DFT results

r2SCAN meta-GGA gives Heusler ScPd2Al (Fm-3m) a temperature coefficient of resistance (TCR) at 300 K of 0.35 % per K, a ρ(77 K) of 4.2 μΩ·cm, a resistivity of a 8 nm nanowire along the most favorable of the three axes at 300 K of 26 μΩ·cm, a 300 K current-weighted mean free path of conduction electrons of 5.6 nm, a Drude relaxation time at 300 K of 7.0 fs and an electronic thermal conductivity κ_e at 300 K estimated using the Wiedemann-Franz law of 37 W m⁻¹ K⁻¹.
r2SCAN meta-GGA predicts that IrLi2Si3 (P6_3/mmc, hexagonal) has a temperature coefficient of resistance (TCR) at 300 K of 0.40 % per K, a ρ(77 K) of 3.5 μΩ·cm, a 300 K current-weighted mean free path of conduction electrons of 5.9 nm, a Drude relaxation time at 300 K of 8.5 fs, an electronic thermal conductivity κ_e at 300 K estimated using the Wiedemann-Franz law of 23 W m⁻¹ K⁻¹ and a plasma frequency of 4.2 eV.
PBEsol + SOC predicts that A15 AuZr3 has a temperature coefficient of resistance (TCR) at 300 K of 0.35 % per K, a ρ(77 K) of 8.4 μΩ·cm, a resistivity of a 8 nm nanowire along the most favorable of the three axes at 300 K of 60 μΩ·cm, a 300 K current-weighted mean free path of conduction electrons of 3.1 nm, a Drude relaxation time at 300 K of 7.0 fs and an electronic thermal conductivity κ_e at 300 K estimated using the Wiedemann-Franz law of 15 W m⁻¹ K⁻¹.
PBEsol + SOC predicts that shandite-type Pb2Rh3Se2 has a temperature coefficient of resistance (TCR) at 300 K of 0.35 % per K, a ρ(77 K) of 17 μΩ·cm, a resistivity of a 8 nm nanowire along the most favorable of the three axes at 300 K of 110 μΩ·cm, a 300 K current-weighted mean free path of conduction electrons of 2.8 nm, a Drude relaxation time at 300 K of 7.5 fs and an electronic thermal conductivity κ_e at 300 K estimated using the Wiedemann-Franz law of 8.6 W m⁻¹ K⁻¹.
r2SCAN meta-GGA predicts that LaPd2Ge2 (I4/mmm) has a temperature coefficient of resistance (TCR) at 300 K of 0.34 % per K, a ρ(77 K) of 6.0 μΩ·cm, a resistivity of a 8 nm nanowire along the most favorable of the three axes at 300 K of 25 μΩ·cm, a 300 K current-weighted mean free path of conduction electrons of 4.9 nm, a Drude relaxation time at 300 K of 6.4 fs and an electronic thermal conductivity κ_e at 300 K estimated using the Wiedemann-Franz law of 26 W m⁻¹ K⁻¹.
r2SCAN meta-GGA predicts that Pd6Ca5Ge6 (Im-3m, cubic) has a temperature coefficient of resistance (TCR) at 300 K of 0.36 % per K, a ρ(77 K) of 3.3 μΩ·cm, a resistivity of a 8 nm nanowire along the most favorable of the three axes at 300 K of 50 μΩ·cm, a 300 K current-weighted mean free path of conduction electrons of 12 nm, a Drude relaxation time at 300 K of 16 fs and an electronic thermal conductivity κ_e at 300 K estimated using the Wiedemann-Franz law of 37 W m⁻¹ K⁻¹.
r2SCAN meta-GGA predicts that Ta5Se2 (I4/mmm, tetragonal) has a temperature coefficient of resistance (TCR) at 300 K of 0.35 % per K, a ρ(77 K) of 11 μΩ·cm, a resistivity of a 8 nm nanowire along the most favorable of the three axes at 300 K of 52 μΩ·cm, a 300 K current-weighted mean free path of conduction electrons of 3.1 nm, a Drude relaxation time at 300 K of 6.4 fs and an electronic thermal conductivity κ_e at 300 K estimated using the Wiedemann-Franz law of 12 W m⁻¹ K⁻¹.
r2SCAN meta-GGA gives RuLa3 (Pnma, orthorhombic) a temperature coefficient of resistance (TCR) at 300 K of 0.34 % per K, a ρ(77 K) of 90 μΩ·cm, a resistivity of a 8 nm nanowire along the most favorable of the three axes at 300 K of 390 μΩ·cm, a 300 K current-weighted mean free path of conduction electrons of 0.95 nm, a Drude relaxation time at 300 K of 3.9 fs and an electronic thermal conductivity κ_e at 300 K estimated using the Wiedemann-Franz law of 1.9 W m⁻¹ K⁻¹.
PBEsol + SOC predicts that PtBaSi3 (I4mm, tetragonal) has a temperature coefficient of resistance (TCR) at 300 K of 0.39 % per K, a ρ(77 K) of 2.9 μΩ·cm, a resistivity of a 8 nm nanowire along the most favorable of the three axes at 300 K of 40 μΩ·cm, a 300 K current-weighted mean free path of conduction electrons of 7.4 nm, a Drude relaxation time at 300 K of 10 fs and an electronic thermal conductivity κ_e at 300 K estimated using the Wiedemann-Franz law of 29 W m⁻¹ K⁻¹.
PBEsol + SOC predicts that Al4AuPt (P4/mmm, tetragonal) has a temperature coefficient of resistance (TCR) at 300 K of 0.38 % per K, a ρ(77 K) of 1.1 μΩ·cm, a resistivity of a 8 nm nanowire along the most favorable of the three axes at 300 K of 20 μΩ·cm, a 300 K current-weighted mean free path of conduction electrons of 13 nm, a Drude relaxation time at 300 K of 12 fs and an electronic thermal conductivity κ_e at 300 K estimated using the Wiedemann-Franz law of 92 W m⁻¹ K⁻¹.
r2SCAN meta-GGA predicts that Mo2C (Pnnm, orthorhombic) has a temperature coefficient of resistance (TCR) at 300 K of 0.40 % per K, a ρ(77 K) of 2.7 μΩ·cm, a resistivity of a 8 nm nanowire along the most favorable of the three axes at 300 K of 22 μΩ·cm, a 300 K current-weighted mean free path of conduction electrons of 3.7 nm, a Drude relaxation time at 300 K of 6.0 fs and an electronic thermal conductivity κ_e at 300 K estimated using the Wiedemann-Franz law of 33 W m⁻¹ K⁻¹.
r2SCAN meta-GGA predicts that Zn17Y2 (R-3m, rhombohedral) has a temperature coefficient of resistance (TCR) at 300 K of 0.35 % per K, a ρ(77 K) of 2.9 μΩ·cm, a resistivity of a 8 nm nanowire along the most favorable of the three axes at 300 K of 37 μΩ·cm, a 300 K current-weighted mean free path of conduction electrons of 12 nm, a Drude relaxation time at 300 K of 15 fs and an electronic thermal conductivity κ_e at 300 K estimated using the Wiedemann-Franz law of 44 W m⁻¹ K⁻¹.
r2SCAN meta-GGA predicts that PtAg3 (Pm-3m) has a temperature coefficient of resistance (TCR) at 300 K of 0.35 % per K, a ρ(77 K) of 0.49 μΩ·cm, a resistivity of a 8 nm nanowire along the most favorable of the three axes at 300 K of 17 μΩ·cm, a 300 K current-weighted mean free path of conduction electrons of 43 nm, a Drude relaxation time at 300 K of 37 fs and an electronic thermal conductivity κ_e at 300 K estimated using the Wiedemann-Franz law of 280 W m⁻¹ K⁻¹.